First-principles data

r²SCAN+D4 predicts that S10 Sc3 Ta2 in C2/m, #12 has an exfoliation energy (E_exf) of 19.2 meV/Å^2.
r²SCAN gives La2 O6 Sn1 Sr1 in R3, #146 a ΔEf of -3.0 eV atom⁻¹.
r²SCAN+rVV10 and r²SCAN predicts that F4 O1 W1 in I4, #79 has a Froehlich coupling parameter of the electron polaron of 5.90 and a mean LO phonon frequency ωLO of 63 meV.
r²SCAN+U predicts that F5 Li1 W1 in C2/c, #15 has a magnetic ordering temperature in the mean-field approximation of 53 K, a Curie–Weiss temperature of -52 K, a total magnon bandwidth W_mag of 14 meV, a spin-wave velocity along the fastest direction of 8.1 km s⁻¹ and a minimum spin-wave velocity of 0.68 km s⁻¹.